{"compound": "Ba2ZrSnO6", "space_group": "Fm-3m", "method": "optB86b-vdW", "remark": "doubtful: the cell and its end members may not have kept one structure", "energy of mixing from BaSnO3 and BaZrO3 in the Pm-3m structure [meV/atom]": -27.97}